{"formula": "Ba2PdCu2", "sg": "C2/m, no. 12", "xc": "r2SCAN", "bare intraband plasma frequency ħω_p [eV]": 2.74, "minimum Drude plasma frequency over polarization directions [eV]": 2.33, "lowest plasmon energy [eV]": 6.51, "Q_LSP (−ε′/ε″) at 633 nm": 0.10, "solar absorptance of an opaque sample [%]": 50, "VLT (10 nm film) [%]": 40}
{"formula": "In(SeO3)F", "sg": "P-1, no. 2", "xc": "r2SCAN", "F_vib including zero-point energy at 50 K [meV atom⁻¹]": 62, "F_vib including zero-point energy at 100 K [meV atom⁻¹]": 59, "F_vib including zero-point energy at 200 K [meV atom⁻¹]": 47, "F_vib including zero-point energy at 298 K [meV atom⁻¹]": 26, "F_vib including zero-point energy at 600 K [meV atom⁻¹]": -74, "F_vib including zero-point energy at 1000 K [meV atom⁻¹]": -261}
{"formula": "thortveitite-type magnesium diarsenate", "sg": "C2/m, no. 12", "case": "(111) surface, O-terminated, with O and Mg beneath, from the bulk band edges", "xc": "HSE06", "surface electron affinity χ [eV]": 3.15}
{"formula": "Mo6Fe3NiN2", "sg": "P21", "xc": "r2SCAN", "unscreened plasma frequency [eV]": 1.36, "RMS Fermi velocity [×10⁵ m/s]": 1.31, "electrical resistivity times electron MFP [×10⁻¹⁶ Ω m²]": 39.7, "ħω_p,min [eV]": 1.35, "maximum plasma energy ħω_p [eV]": 1.37, "ρλ product along the best axis [×10⁻¹⁶ Ω m²]": 38.4}